Simulation summary

We ran r2SCAN meta-GGA on the (111) surface of cubic Mg3Mn2Al18 [Fd-3m, #227] (terminated by 3 Al over Mg3Mn and, on the other side, terminated by Mg over 3 Al) and found that its γ_avg is 0.99 J/m² and its average tensile surface stress (τ_11 + τ_22)/2 is 2.2 N/m. We ran r2SCAN meta-GGA on the (10-11) surface of C14 NbCo2 [P63/mmc, #194] (terminated by NbCo over Co and, on the other side, terminated by Nb over 2 Co) and found that its γ_avg is 2.75 J/m² and its average tensile surface stress (τ_11 + τ_22)/2 is 2.2 N/m. When the (001) surface of tetragonal MoCr2MnAl2 [P4mm, #99] (terminated by Cr over Cr and Al and, on the other side, terminated by Al over Mo) is calculated with r2SCAN meta-GGA, the γ_avg is 1.83 J/m² and the average tensile surface stress (τ_11 + τ_22)/2 is 0.8 N/m. We ran r2SCAN meta-GGA on the (10-11) surface of hexagonal BaNbO3 [P63/mmc, #194] (terminated by BaO3 over BaO and, on the other side, terminated by BaO over Nb) and found that its γ_avg is 1.00 J/m² and its average tensile surface stress (τ_11 + τ_22)/2 is 0.5 N/m. When the (110) surface of orthorhombic Ni5Ga3 [Cmmm, #65] (terminated by Ni over Ga and, on the other side, terminated by NiGa over Ni) is calculated with r2SCAN meta-GGA, the γ_avg is 1.88 J/m² and the average tensile surface stress (τ_11 + τ_22)/2 is 2.6 N/m. We ran r2SCAN meta-GGA on the (110) surface of cubic BaPt2 [Fd-3m, #227] (terminated by Pt over BaPt and, on the other side, terminated by BaPt over Pt) and found that its γ_avg is 1.16 J/m² and its average tensile surface stress (τ_11 + τ_22)/2 is 0.7 N/m.